Simulation summary

Zr3SiO (Cmcm) / PBEsol / cell volume V (20 atoms) 321.3 Å³
orthorhombic NbV2Pb6 (C222) / PET-OMat-S (machine-learned potential) / unit cell volume (Z = 2) 439.0 Å³ / volume per atom 24.39 Å³
hexagonal Mn3N (P6322) / r2SCAN / cell volume (Z = 2) 94.48 Å³
monoclinic Ca2HfVN4 (P2/m) / HSE06 (remark: doubtful: a missing or small moment may come from starting with too little spin, or none) / volume of the unit cell 94.53 Å³ / number of formula units Z 1 / volume per atom 11.82 Å³
V4Cu2CN (P-3m1) / PET-OMAD-S (machine-learned potential) / cell volume 87.63 Å³ / number of formula units Z 1
tetragonal AgGe4Te5 (I4/mmm) / r2SCAN+rVV10 / volume of the conventional unit cell (20 atoms) 511.2 Å³ / volume per atom 25.56 Å³
rhombohedral Bi2TiAlO6 (R3) / PBEsol / conventional cell volume (hexagonal axes, Z = 3) 348.0 Å³
orthorhombic Ba2CoCuN2 (Pmmm) / r2SCAN / conventional cell volume 115.5 Å³ / number of atoms in the cell 6 / volume per atom 19.25 Å³